Calculated properties

Within r2SCAN, Zr2NbMoC4 [R3m] is found to have an absorption of a small sphere in water (400 to 700 nm) of 14 μm²/μm³ and an absorption of a small sphere in water (700 to 1350 nm) of 4.8 μm²/μm³.
Zr2Cu5Zn5 [Pmmm] was studied in r2SCAN, where its permittivity at 633 nm (ε1) equals -9.4 and its permittivity at 633 nm (ε2) equals 16.
Within r2SCAN, Li3ScCd4 [P4/mmm] is found to have a reflectance (450 nm) of 68 %, a reflectance (550 nm) of 61 %, a reflectance (633 nm) of 63 % and a reflectance (650 nm) of 64 %.
A nearest-neighbor Al_Hf–Al_Hf pair in monoclinic HfO2 [P21/c] was studied in HSE06, where its binding energy (positive if they attract) (Al_Hf(0) + Al_Hf(0) → Al_Hf–Al_Hf(0)) equals 1.85 eV and its binding energy (positive if they attract) (Al_Hf(-1) + Al_Hf(-1) → Al_Hf–Al_Hf(-2)) equals -0.02 eV.
Within r2SCAN shifted to the HSE06 gap + spin-orbit coupling, Bi3AlSe6 [Cmc21] is found to have a refractive index at 589 nm (along a) of 4.63, a refractive index at 589 nm (along b) of 4.47 and a refractive index at 589 nm (along c) of 4.28.
Si on B's site in Na2Ca3B5O8(SO4)2(OH)2Cl [C2/c] (site 8f at 0.17 0.01 0.82) was studied in r2SCAN with HSE06 band edges, where its transition level above valence band (+1/-1) equals 5.62 eV and its transition level below conduction band (+1/-1) equals 1.89 eV.
CuAg2NbS3Te [Cc] was studied in HSE06, where its energy relative to the Cm order with 67% unlike pairs equals 10.83 meV/atom.
Within LDA, a nanosheet of SnSe2 [R-3m] (5 layers) is found to have a calculated smallest direct gap of 0.700 eV. When bulk SnSe2 (CdI2 type, P-3m1) is measured, the smallest direct gap is 1.62 eV (single crystal, 300 K, forbidden direct transitions, optical absorption edge).